Calculated properties

r2SCAN+U run on tetragonal Cr2VO5 (space group I41/amd, #141) finished: Cr phonon band center = 300 cm⁻¹, V phonon band center = 377 cm⁻¹, O phonon band center = 456 cm⁻¹
r²SCAN run on PtAg8Au2 (space group Immm) finished: Pt–Ag nearest-neighbor distance = 2.75 Å, Ag–Au nearest-neighbor distance = 2.77 Å, Ag–Ag nearest-neighbor distance = 2.82 Å
r2SCAN+rVV10 run on hexagonal Zr (10-11)/cubic Y3Al5O12 (110) interface finished: shortest nearest-neighbor distance across the interface = 2.04 Å
r2SCAN shifted to the HSE06 gap run on orthorhombic LiBa2Cu3O6 (space group Fmmm, #69) finished: calculated energy difference ΔE (absorption onset minus band gap) = 0.07 eV, direct absorption onset at α = 10 μm⁻¹ = 2.29 eV, direct-transition absorption coefficient α(589 nm) = 0.95 per μm, ideal solar cell efficiency for a 0.5 μm thick absorber with direct absorption only = 13.7 %
r2SCAN+rVV10 run on monoclinic Rb2Cd2Te2S (space group C2/m, #12) finished: m_e* along b = 0.20 m0, m_e* (8° from a*) = 0.27 m0, m_e* (8° from [001]) = 0.47 m0
r²SCAN run on tetragonal CoNi8 (space group I4/mmm, #139) finished: slope of ln(magnetic moment) vs. ln(volume) = 0.44, bulk modulus = 224 GPa
r2SCAN+rVV10 run on monoclinic ZrSe2S (space group P21/m, #11) finished: calculated energy band gap = 0.8 eV
r2SCAN+rVV10 with HSE06 band edges run on P6/mmm YGa2(10-11) on F-43m InSb(110) (remark: this method failed a lab check: a barrier's change between two metals on one substrate) finished: n-type barrier height = -0.42 eV, p-type barrier height = 0.51 eV
r²SCAN run on monoclinic Y6CuSe3S2 (space group C2/m, #12), point defect C_S, 1 of 8 replaced finished: unit cell dimension a = 6.920 Å, b = 11.99 Å, lattice constant c = 6.997 Å, average bond length at the dopant site (6 nearest neighbors) = 2.561 Å, ΔV_atom/V_atom = -0.966 %
r²SCAN run on ZrRhIrIn (space group I-4m2) finished: DOS at the Fermi level = 0.25 per eV per atom
r²SCAN run on Sc2NS (space group R-3m) finished: Drude plasma frequency for E ∥ a = 4.73 eV, intraband plasma frequency for b-axis polarisation = 4.73 eV, ħω_p,c = 3.37 eV
r²SCAN run on tetragonal La5RhAg4 (space group P4/mmm, #123) finished: orbital-resolved DOS at E_F for La 5d (eV⁻¹ per La atom) = 1.15, orbital-resolved DOS at E_F for La 4f (eV⁻¹ per La atom) = 0.12, orbital-resolved DOS at E_F for Rh 4d (eV⁻¹ per Rh atom) = 0.36, orbital-resolved DOS at E_F for Ag 4d (eV⁻¹ per Ag atom) = 0.074
r²SCAN run on monoclinic CuTaO3 (space group C2/m, #12) finished: Bader volume averaged over Cu sites = 16.1 Å3, Bader volume averaged over Ta sites = 9.4 Å3, Bader volume averaged over O sites = 14.4 Å3
r²SCAN run on monoclinic Zr2AlSn (space group P21/m, #11) finished: (ρλ)_max (worst transport axis) = 33.7 ×10⁻¹⁶ Ω m²
r2SCAN+rVV10 run on monoclinic C12H18O4 (space group Cc, #9) finished: single-crystal elastic constant C11 = 24.1 GPa, single-crystal elastic constant C12 = 8.0 GPa, single-crystal elastic constant C13 = 7.4 GPa, single-crystal elastic constant C22 = 19.0 GPa, single-crystal elastic constant C23 = 8.6 GPa, single-crystal elastic constant C33 = 22.6 GPa
GAM run on tetragonal CuIn2AsSe2(100) slab (space group I-4m2, #119), 4.2 Å thick film finished: VBM depth below vacuum = 4.7 eV